LAK run on tetragonal YPd2Si2 (#139) finished: DOS within ~0.2 eV of EF = 0.472 states/eV per atom
PBEsol run on tetragonal RuCuTi2 (#123), in the RuCuAl2 lattice finished: DOS within ~0.2 eV of EF = 0.865 states/eV per atom, average electron speed at the Fermi level = 2.845 10⁵ m/s, orientationally averaged unscreened plasma frequency = 4.431 eV, intraband plasma energy for polarisation parallel to the basal plane = 4.147 eV, Drude plasma frequency for light polarized along c = 4.950 eV, orientationally averaged ρλ figure of merit = 8.832 10⁻¹⁶ Ω m²
optB86b-vdW run on stannite Cu2MnSnSe4 (I-42m) finished: DOS within ~0.2 eV of EF = 0.213 states/eV per atom, spin polarization near the Fermi level = 10.19 %, max. atomic spin moment ms = 3.996 Bohr magnetons
PBE run on tetragonal TiTaRu2 (#123) finished: DOS within ~0.2 eV of EF = 0.826 states/eV per atom, average electron speed at the Fermi level = 3.284 10⁵ m/s
LDA+SOC run on orthorhombic MoAg (#51), in the MoIr lattice finished: DOS within ~0.2 eV of EF = 0.695 states/eV per atom, average electron speed at the Fermi level = 4.527 10⁵ m/s
LDA run on cubic Pd (#225), biaxially strained by +2.25% in the (001) plane finished: DOS within ~0.2 eV of EF = 2.088 states/eV per atom, average electron speed at the Fermi level = 3.034 10⁵ m/s, orientationally averaged unscreened plasma frequency = 7.523 eV, intraband plasma energy for polarisation parallel to the basal plane = 7.536 eV, Drude plasma frequency for light polarized along c = 7.496 eV, orientationally averaged ρλ figure of merit = 4.069 10⁻¹⁶ Ω m²; vs experiment: unstrained Pd (Fm-3m): plasma energy = 5.5 eV, plasma energy = 6.5 eV (crystalline, Drude range up to 0.16 eV, damping 0.16 eV, optical)
LDA run on B11 TiCu, 3 GPa finished: DOS within ~0.2 eV of EF = 0.589 states/eV per atom, average electron speed at the Fermi level = 3.914 10⁵ m/s
PBE run on rock-salt SnAs finished: DOS within ~0.2 eV of EF = 0.336 states/eV per atom, average electron speed at the Fermi level = 14.27 10⁵ m/s
PBEsol run on orthorhombic TiNbCu2 (#47) finished: DOS within ~0.2 eV of EF = 0.909 states/eV per atom, average electron speed at the Fermi level = 3.939 10⁵ m/s, Voigt–Reuss–Hill shear modulus = 53.48 GPa, VRH Young's modulus = 144.4 GPa, orientationally averaged unscreened plasma frequency = 6.179 eV, orientationally averaged ρλ figure of merit = 6.684 10⁻¹⁶ Ω m²
BLYP run on trigonal WNb2 (#164), in the WMo2 lattice finished: DOS within ~0.2 eV of EF = 0.815 states/eV per atom, average electron speed at the Fermi level = 5.508 10⁵ m/s
r²SCAN run on tetragonal MgAu (#129) finished: DOS within ~0.2 eV of EF = 0.337 states/eV per atom, average electron speed at the Fermi level = 9.698 10⁵ m/s, orientationally averaged unscreened plasma frequency = 7.743 eV, intraband plasma energy for polarisation parallel to the basal plane = 8.044 eV, Drude plasma frequency for light polarized along c = 7.102 eV, orientationally averaged ρλ figure of merit = 9.721 10⁻¹⁶ Ω m²
PBE run on trigonal PdTe2 (#164), ε_[11-20] = -1.5%, uniaxial finished: DOS within ~0.2 eV of EF = 0.494 states/eV per atom, average electron speed at the Fermi level = 6.382 10⁵ m/s, strain energy = 1.241 meV per atom, tension-positive uniaxial stress = -1.069 GPa
r²SCAN run on B1 LuS, biaxially strained by +1.5% in the (001) plane finished: DOS within ~0.2 eV of EF = 0.413 states/eV per atom, average electron speed at the Fermi level = 9.351 10⁵ m/s, strain energy = 7.651 meV per atom, average of the two in-plane principal stresses (tension taken as positive) = 3.982 GPa
r²SCAN run on AlB2-type NbB2 (P6/mmm), +2% biaxial strain in the (11-20) plane, other dimensions held finished: DOS within ~0.2 eV of EF = 0.357 states/eV per atom, average electron speed at the Fermi level = 8.029 10⁵ m/s, orientationally averaged unscreened plasma frequency = 8.385 eV, orientationally averaged ρλ figure of merit = 6.197 10⁻¹⁶ Ω m², strain energy = 15.70 meV per atom, average of the two in-plane principal stresses (tension taken as positive) = 13.02 GPa
r²SCAN run on tetragonal Ti3VCN3 (#99) finished: DOS within ~0.2 eV of EF = 0.480 states/eV per atom
PBE run on hcp Mg (P63/mmc) finished: DOS within ~0.2 eV of EF = 0.432 states/eV per atom, orientationally averaged unscreened plasma frequency = 7.755 eV, intraband plasma energy for polarisation parallel to the basal plane = 7.542 eV, Drude plasma frequency for light polarized along c = 8.164 eV, orientationally averaged ρλ figure of merit = 9.406 10⁻¹⁶ Ω m², basal-plane ρλ = 9.864 10⁻¹⁶ Ω m²
PBEsol run on trigonal TaZr2C2N (#156), in the HfZr2C2N lattice finished: DOS within ~0.2 eV of EF = 0.309 states/eV per atom, orientationally averaged unscreened plasma frequency = 5.131 eV, intraband plasma energy for polarisation parallel to the basal plane = 5.380 eV, Drude plasma frequency for light polarized along c = 4.593 eV, orientationally averaged ρλ figure of merit = 12.01 10⁻¹⁶ Ω m², basal-plane ρλ = 10.96 10⁻¹⁶ Ω m²
PBE run on hexagonal close-packed Lu finished: DOS within ~0.2 eV of EF = 1.734 states/eV per atom, average electron speed at the Fermi level = 2.901 10⁵ m/s
BLYP run on trigonal Nb2B (#164), in the Nb2C lattice finished: DOS within ~0.2 eV of EF = 0.668 states/eV per atom, average electron speed at the Fermi level = 3.919 10⁵ m/s
PBEsol run on HfVB2 (Pmn21), +2.25% shear strain between [001] and [010] finished: DOS within ~0.2 eV of EF = 0.413 states/eV per atom, strain energy = 3.204 meV per atom, τ = 4.246 GPa
PBE run on hexagonal LaZn5 (#191) finished: DOS within ~0.2 eV of EF = 0.396 states/eV per atom
r²SCAN+rVV10 run on rhombohedral NbTe2 (#160), in the MoTe2 lattice finished: DOS within ~0.2 eV of EF = 0.977 states/eV per atom, average electron speed at the Fermi level = 2.341 10⁵ m/s
MS2 run on GeSb2S4, two-dimensional crystal, double layer, interlayer rotation 180°, S at the Sb top site finished: DOS within ~0.2 eV of EF = 0.063 states/eV per atom
r²SCAN+rVV10 run on CuAu-type NaBi (110), slab thickness = 9.6 Å finished: DOS within ~0.2 eV of EF = 0.385 states/eV per atom